DFT results

[r²SCAN] MgCu2Cl4 (space group Ama2) (remark: doubtful: it includes the strain energy of another functional's geometry): energy relative to the I-42m ordering = 17.27 meV per atom